Simulation summary

In4PNSb2 [R3m, No. 160] was studied in HSE06, where its cell volume (hexagonal axes) equals 654.4 Å³, its number of formula units Z equals 3 and its volume per atom equals 27.27 Å³. lanthanum nickel borocarbide (LaNi2B2C) [I4/mmm, No. 139] was studied in r²SCAN, where its conventional cell volume (Z = 2) equals 139.6 Å³. Within PBEsol, K3NaCl8F4 [I4/mmm, No. 139] is found to have a conventional cell volume of 735.4 Å³, a number of formula units Z of 2 and a volume per atom of 22.98 Å³. Within SCAN, NaMgCuF6 [P312] is found to have a cell volume of 107.0 Å³, a number of atoms in the cell of 9 and a volume per atom of 11.88 Å³.